When monoclinic LiAgZnGaAlS₅ [No. 4] is calculated with HSE, the energy of formation is -1.01 eV per atom. We ran r2SCAN+rVV10 on orthorhombic HfNBr [No. 59] and found that its energy above hull is 22 meV/atom, its cohesive energy is 6.25 eV/atom, its density is 7.18 g/cm³ and its formation energy with spin-orbit coupling is -1.921 eV/atom. When trigonal SbTeAt [No. 156] is calculated with r2SCAN+rVV10, the mean Bader charge (Sb) is 0.67 e, the mean Bader charge (Te) is -0.36 e and the mean Bader charge (At) is -0.31 e. When tetragonal Y₂CoPd [No. 123] is calculated with r²SCAN, the permittivity at 633 nm (ε1) is 1.3 and the permittivity at 633 nm (ε2) is 17. When tetragonal Sr₂Pt₄Al₃Ge [No. 115] is calculated with r²SCAN, the colour CIELAB (L*) is 85, the colour CIELAB (a*) is -4, the colour CIELAB (b*) is 8 and the colour CIELAB (C*) is 9. When double perovskite CaMnTi₂O₆ [No. 105] (at 300 K) is calculated with r2SCAN+U, the frequency below which heat is carried in 100 nm grains (50%) is 82 cm-1 and the frequency below which heat is carried in 100 nm grains (90%) is 305 cm-1. When the Al₀.₈₇₅Ga₀.₁₂₅As₀.₃₁₂₅P₀.₆₈₇₅/GaP interface (substrate: GaP(001)) is calculated with HSE06 + spin-orbit coupling, the electron barrier from the first layer into the second is 0.517 eV, the hole barrier from the first layer into the second is -0.243 eV, the theoretical first layer's gap is 1.944 eV and the theoretical second layer's gap is 2.218 eV. When tetragonal AgV₂Te₄ [No. 141] is calculated with r2SCAN+rVV10, the elastic constant (C11) is 68.4 GPa, the elastic constant (C12) is 46.8 GPa, the elastic constant (C13) is 52.5 GPa, the elastic constant (C33) is 89.1 GPa, the elastic constant (C44) is 16.1 GPa and the elastic constant (C66) is 4.0 GPa. When orthorhombic LaCe₂CuN₄ [No. 63] is calculated with r²SCAN, the electron mass (along a) is 6.2 m_e, the electron mass (along b) is 12 m_e and the electron mass (along c) is 14 m_e. When conduction electrons in orthorhombic BiInSe₃ [No. 36] is calculated with HSE06 + spin-orbit coupling, the Seebeck coefficient at 300 K (doping 1e+18 per cm³) is -326 μV/K, the Seebeck coefficient at 300 K (doping 1e+19 per cm³) is -150 μV/K, the Seebeck coefficient at 300 K (doping 1e+20 per cm³) is -69 μV/K and the Seebeck coefficient at 300 K (doping 1e+21 per cm³) is -35 μV/K. We ran r²SCAN on trigonal LaAlSi₂ [No. 164] and found that its states at the Fermi level is 0.29 per eV per atom. We ran r²SCAN on Bi2O2Te [I4/mmm] and found that its hole mass (in the ab plane) is 0.24 m_e and its hole mass (along c) is 22 m_e. We ran r2SCAN+rVV10 on orthorhombic Ca₂BiFeS₅ [No. 62] and found that its density is 4.11 g/cm³, its energy above competing phases is 127 meV/atom and its cohesive energy is 4.29 eV/atom. We ran r²SCAN on tetragonal TaAs [No. 109] (+3% shear strain between [001] and [110]) and found that its lowest optical phonon at the zone centre (negative if imaginary) is 124.4 cm⁻¹. When orthorhombic Mo₅Cr [No. 65] is calculated with r²SCAN, the magnetisation is 0.039 T and the spin polarisation at Fermi level is -4 %. We ran a dielectric-dependent hybrid + spin-orbit coupling on the K₀.₅Na₀.₅TaO₃/LaGa₀.₅Sc₀.₅O₃ interface (substrate: SrTiO₃(001)) and found that its hole barrier from the first layer into the second is -0.220 eV, its theoretical first layer's gap is 4.009 eV and its theoretical second layer's gap is 6.711 eV.